First-principles data

formula & space group & method & result \\
\hline
tetragonal germanium dioxide & - & MACE-MPA-0 (machine-learned potential) & cell volume V 58.37 Å³; number of formula units Z 2 \\
NaBrF & I4/mmm & SevenNet-0 (machine-learned potential) & cell volume V (12 atoms) 243.6 Å³ \\
CaLaSn$_4$ & F$\bar{4}$3m & LDA & cell volume V (24 atoms) 650.1 Å³ \\
infinite-layer SrCuO2 & P4/mmm & r2SCAN+U+rVV10 & cell volume V (4 atoms) 52.20 Å³ \\
Li$_2$AgAsSe$_4$ & I$\bar{4}$2m & PBEsol & cell volume V 376.2 Å³; number of formula units Z 2 \\
KCaP & P-62m & PET-MAD-S 1.6+D3(BJ) (machine-learned potential) & cell volume V 244.6 Å³; number of formula units Z 3 \\
YCuI$_4$ & P4/nbm & r2SCAN+D4 & cell volume V 410.0 Å³; number of formula units Z 2 \\
low-temperature Ag$_7$PS$_6$ argyrodite & - & r²SCAN & cell volume V (Z = 4) 1136 Å³ \\
LaPtSiN & P4/nmm & PET-OMat-S (machine-learned potential) & cell volume V (Z = 2) 135.4 Å³; volume per atom 16.92 Å³ \\
Ba$_2$PdO$_2$F$_2$ & I4/mmm & r²SCAN & cell volume V 242.3 Å³; number of formula units Z 2 \\
Mg$_2$PtO$_4$ & I$\bar{4}$2d & r²SCAN & cell volume V 1240 Å³; number of atoms in the cell 112; volume per atom 11.07 Å³ \\
Y$_{16}$Rh$_{15}$In & Fm$\bar{3}$m & r²SCAN & cell volume V (128 atoms) 2601 Å³ \\
D019 Ti$_3$Ga & - & HSE06 & cell volume V (8 atoms) 129.0 Å³ \\
HfNb$_2$MoO$_6$ & R3 & r²SCAN & cell volume V (hexagonal axes) 356.5 Å³; number of atoms in the cell 30 \\
Cu$_2$RhAl$_3$ & Cmmm & PET-OMat-S (machine-learned potential) & cell volume V (Z = 2) 160.5 Å³ \\
TaSiC2 & P-4m2 & LDA & cell volume V 95.01 Å³; number of atoms in the cell 8 \\
SrIn$_6$ & R$\bar{3}$m & r²SCAN & cell volume V (hexagonal axes) 600.6 Å³; number of atoms in the cell 21 \\
TaVC & P3m1 & PET-OMat-S (machine-learned potential) & cell volume V (3 atoms) 37.40 Å³ \\
Ba$_2$MgN$_6$Ge$_6$O$_6$ & R$\bar{3}$ & HSE06 & cell volume V (hexagonal axes, 63 atoms) 964.2 Å³ \\
Ti$_4$N$_3$ & C2/m & r²SCAN & cell volume V 150.5 Å³; number of atoms in the cell 14 \\
Fe$_5$Co$_3$ & Im$\bar{3}$m & r²SCAN & cell volume V 182.6 Å³; number of formula units Z 2 \\
PbSnSe2 & P4/nmm & r2SCAN+rVV10 & cell volume V (8 atoms) 222.4 Å³ \\
NdCo10Si2 & P4/nmm, No. 129 & PBE & cell volume V (26 atoms) 319.0 Å³ \\
K$_2$TeI$_4$ & I4/mmm & LDA & cell volume V (14 atoms) 551.2 Å³ \\
GaAsO$_3$ & Pcca & r²SCAN & cell volume V 253.0 Å³; number of formula units Z 4 \\
MgHgSeTe & Pmm2 & PET-OMat-S (machine-learned potential) & cell volume V 128.4 Å³; number of formula units Z 1; volume per atom 32.10 Å³ \\
Ca4PSbBr2 & P2/m, No. 10 & r2SCAN+SOC & cell volume V 236.9 Å³; number of formula units Z 1 \\
CaSbO2Cl & Pbcm & r²SCAN & cell volume V (20 atoms) 345.8 Å³; volume per atom 17.29 Å³ \\
2H-zinc sulfide & - & r²SCAN & cell volume V 78.28 Å³; number of formula units Z 2 \\
BCl$_2$KO$_3$Zn$_2$ & R32 & N12 & cell volume V (hexagonal axes, 27 atoms) 561.7 Å³ \\
Fe$_3$Ir & P4/mmm & r²SCAN & cell volume V 51.00 Å³; number of atoms in the cell 4 \\
MgAgIn & F$\bar{4}$3m & r²SCAN & cell volume V (Z = 4) 274.0 Å³; volume per atom 22.83 Å³ \\